Simulation summary

At the HSE level, silver zinc gallium sulfide (AgZn₂GaS₄) (No. 5) shows a volume of the conventional unit cell (16 atoms) of 332.5 Å³.
According to r²SCAN, cobalt palladium oxide (Co₃Pd₂O₇) (No. 143) has a volume of the conventional unit cell of 350.3 Å³ and a number of atoms in the cell of 36.
At the GGA-PBE level, tantalum vanadium sulfide (TaVS₅) (No. 65) shows a volume of the conventional unit cell (28 atoms) of 896.5 Å³.
According to MS2, strontium bismuth oxide (Sr₂Bi₂O₅) (No. 62) has a volume of the conventional unit cell of 675.4 Å³ and a number of atoms in the cell of 36.